Calculated properties

r2SCAN predicts that tetragonal Cs2MgSiTe4 (I-42m) has a formation energy of -0.90 eV atom⁻¹.
r2SCAN gives tetragonal KTlUO4 (I4mm) an energy above hull (E_hull) of 16 meV per atom, a cohesive energy Ec of 5.38 eV atom⁻¹, a mass per unit volume of 7.08 g/cm^3 and a formation energy E_f calculated with spin–orbit coupling (SOC) of -2.560 eV atom⁻¹.